Crystal	Space group	Functional	Result
Pd2AgZn6	No. 189	DFT (PBEsol)	cell volume V (9 atoms) 129.1 Å³; volume per atom 14.35 Å³
LaGa2	No. 74	DFT (PBEsol)	cell volume V (12 atoms) 266.4 Å³
ThNi5Si3	No. 63	DFT (r2SCAN)	cell volume V 494.3 Å³; number of formula units Z 4
AuO	No. 131	DFT (LDA)	cell volume V (Z = 2) 57.58 Å³
CaCu6O8	No. 225	hybrid DFT (HSE06)	cell volume V (60 atoms) 775.8 Å³
Lu2WO6	No. 121	r²SCAN+rVV10	cell volume V 241.3 Å³; number of formula units Z 2
Si3GeO8	No. 123	DFT (PBE)	cell volume V 100.3 Å³; number of formula units Z 1; volume per atom 8.355 Å³
CsLiWO4 (caesium lithium tungstate)	No. 82	DFT (r2SCAN)	cell volume V (Z = 2) 307.4 Å³